{"formula": "Mg3InN3", "sg": "P4/mmm", "xc": "DFT-LDA", "unit-cell volume [Å³]": 85.85, "number of formula units Z": 1}
{"formula": "CoSi2 (cobalt disilicide)", "sg": "I4/mcm", "xc": "DFT-LDA", "volume of the unit cell (12 atoms) [Å³]": 139.8}
{"formula": "Nb3VIr4", "sg": "I4/mmm", "xc": "GGA-PBEsol", "cell volume V [Å³]": 240.7, "number of formula units Z": 2}
{"formula": "Rb2WCl6", "sg": "Fm-3m", "xc": "GGA-PBE", "remark": "doubtful", "unit-cell volume (Z = 4) [Å³]": 1057}
{"formula": "LiZrCoPb", "sg": "P4222", "xc": "GGA-PBEsol", "cell volume (Z = 4) [Å³]": 261.0, "volume per atom [Å³]": 16.31}
{"formula": "C15 NbCr2", "sg": "Fd-3m", "xc": "rVV10", "volume of the conventional unit cell [Å³]": 339.4, "number of atoms in the cell": 24}
{"formula": "CoCr2Se4", "sg": "C2/m", "xc": "GGA-PBEsol", "cell volume V [Å³]": 240.7, "number of formula units Z": 2}
{"formula": "Ba6Sb2PSe", "sg": "P21/c", "xc": "r²SCAN+rVV10", "unit-cell volume [Å³]": 845.6, "number of atoms in the cell": 20}
{"formula": "chalcopyrite LiInS2", "sg": "I-42d", "xc": "r²SCAN+rVV10", "unit cell volume (Z = 4) [Å³]": 359.4}
{"formula": "Na2AgZrF8", "sg": "Cmmm", "xc": "r²SCAN", "conventional cell volume [Å³]": 352.8, "number of formula units Z": 2}
{"formula": "HfMnAs2", "sg": "P3m1", "xc": "r²SCAN", "cell volume V [Å³]": 88.16, "number of formula units Z": 1, "volume per atom [Å³]": 22.04}
{"formula": "SrAg5", "sg": "F-43m", "xc": "MACE-MPA-0 (machine-learned potential)", "unit-cell volume (Z = 4) [Å³]": 523.0}
{"formula": "Sr4Hf2ZrSnO12", "sg": "P2/m", "xc": "GGA-PBE", "conventional cell volume [Å³]": 281.3, "number of atoms in the cell": 20}
{"formula": "WMo4Ni", "sg": "P3m1", "xc": "GGA-PBEsol", "volume of the unit cell [Å³]": 89.40, "number of formula units Z": 1}
{"formula": "Rb5CuBiSb", "sg": "R3m", "xc": "PET-OMat-S+D3(BJ) (machine-learned potential)", "cell volume (hexagonal axes, Z = 3) [Å³]": 953.0, "volume per atom [Å³]": 39.71}
{"formula": "Cu3Au-type CrPt3", "xc": "optB88-vdW", "volume of the unit cell (4 atoms) [Å³]": 60.14, "volume per atom [Å³]": 15.04}
{"formula": "Fe2P-type dinickel phosphide", "xc": "r²SCAN+rVV10", "unit cell volume [Å³]": 97.20, "number of formula units Z": 3}
{"formula": "Ta3NbN4O4", "sg": "Cm", "xc": "rSCAN", "unit cell volume [Å³]": 325.5, "number of formula units Z": 2}
{"formula": "MoReOs", "sg": "Amm2", "xc": "r²SCAN", "volume of the conventional unit cell [Å³]": 177.6, "number of atoms in the cell": 12, "volume per atom [Å³]": 14.80}
{"formula": "Pd9PtAu2", "sg": "P4/mmm", "xc": "r²SCAN", "cell volume V (12 atoms) [Å³]": 184.7, "volume per atom [Å³]": 15.39}
{"formula": "Tc3Fe2Si3", "sg": "P63/mcm", "xc": "r²SCAN", "unit cell volume [Å³]": 197.3, "number of atoms in the cell": 16}
{"formula": "WNb2Rh3", "sg": "P4/mmm", "xc": "GGA-PBEsol", "cell volume [Å³]": 90.12, "number of atoms in the cell": 6, "volume per atom [Å³]": 15.02}
{"formula": "antiperovskite Lu3AlC", "sg": "Pm-3m", "xc": "r²SCAN", "volume of the unit cell (5 atoms) [Å³]": 105.0}
{"formula": "Sr2Bi3V3O14", "sg": "P-1", "xc": "r²SCAN", "cell volume (44 atoms) [Å³]": 662.2}